Within PET-OMat-S (machine-learned potential), Mo2Mn3Al [Cmmm] is found to have a cell volume (Z = 2) of 155.0 Å³.

Within AM05, GeCu₂O₄ [I4̄2m] is found to have a cell volume of 164.6 Å³ and a number of atoms in the cell of 14.

CsLiGe2 [Imm2] was studied in PET-MAD-S 1.6 (machine-learned potential) (remark: doubtful: it relaxed to a cell whose proportions differ from the given one's by over 8%), where its cell volume equals 367.6 Å³, its number of formula units Z equals 2 and its volume per atom equals 45.95 Å³.

Within DFT (r2SCAN), BaCaIr2Ge6 [Amm2] is found to have a cell volume of 407.9 Å³ and a number of formula units Z of 2.

Within DFT (r2SCAN), SnMg₂O₄ [P3̄m1] is found to have a cell volume (14 atoms) of 168.1 Å³.

Within DFT (r2SCAN), PdVTa [P4/nmm] is found to have a cell volume (Z = 2) of 92.52 Å³ and a volume per atom of 15.42 Å³.

GaAlN2 [P3m1] was studied in DFT-PBE, where its cell volume equals 45.09 Å³ and its number of formula units Z equals 1.

YLiGe₂O₆ [C2/c] was studied in DFT (r2SCAN), where its cell volume (Z = 4) equals 517.6 Å³ and its volume per atom equals 12.94 Å³.

Within DFT-PBE, Ca2AlF7 [Cc] is found to have a cell volume (40 atoms) of 515.6 Å³.

Within DFT (r2SCAN), B2AsP [I-42d] is found to have a cell volume of 202.1 Å³, a number of atoms in the cell of 16 and a volume per atom of 12.63 Å³.

AuSeO₃ [P2₁/m] was studied in MACE-MPA-0 (machine-learned potential) (remark: doubtful: it relaxed to a cell whose proportions differ from the given one's by over 8%), where its cell volume equals 306.4 Å³ and its number of formula units Z equals 4.

P [R3̄m] was studied in DFT (LDA), where its cell volume (hexagonal axes, 12 atoms) equals 203.6 Å³.

NbTa₃C₄ [Pm3̄m] was studied in DFT (LDA), where its cell volume (8 atoms) equals 85.87 Å³ and its volume per atom equals 10.73 Å³.

YScAl2N4 [P4mm] was studied in DFT-PBEsol, where its cell volume (Z = 1) equals 87.31 Å³.

Within PBE+U, SnSi₂GeO₈ [P4̄m2] is found to have a cell volume (12 atoms) of 252.8 Å³.

Within r2SCAN+SOC, GaIn₄P₅ [I4̄] is found to have a cell volume (20 atoms) of 490.6 Å³ and a volume per atom of 24.53 Å³.

Cd2SPo [I-42d] was studied in r2SCAN-L, where its cell volume (16 atoms) equals 504.5 Å³.

V₇Ti₄NiO₂₈ [R3] was studied in HSEsol, where its cell volume (hexagonal axes) equals 1855 Å³, its number of formula units Z equals 3 and its volume per atom equals 15.46 Å³.

Within rev-vdW-DF2, TiHfSe4 [P-3m1] is found to have a cell volume of 138.7 Å³ and a number of atoms in the cell of 6.

Au₂BeSiTeSe₃ [P1] was studied in DFT-PBEsol, where its cell volume (Z = 1) equals 181.8 Å³ and its volume per atom equals 22.73 Å³.

Within vdW-DF-cx, Hg₅SeTe₄ [Imm2] is found to have a cell volume (20 atoms) of 676.7 Å³ and a volume per atom of 33.84 Å³.

Ga₂S₂Te [I4₁md] was studied in DFT (LDA), where its cell volume (20 atoms) equals 488.1 Å³.

Within DFT (r2SCAN), Ti3TaAl2N2 [P3m1] is found to have a cell volume of 105.9 Å³ and a number of formula units Z of 1.

Be₃SiP₂Se₂ [P4̄m2] was studied in DFT (r2SCAN), where its cell volume equals 135.4 Å³ and its number of formula units Z equals 1.